Crystal, Symmetry, Case, Functional, Median mean free path of heat-carrying phonons [nm], Median group velocity of heat-carrying phonons [km s⁻¹], Median relaxation time τ of the heat carriers [ps]
Al2SeO6, Pnnm, at 600 K, r2SCAN, 24, 4.5, 4.5
Cs₄Mg₃H₁₀, Cmce, calculated at 300 K, r2SCAN, 42, 1.8, 28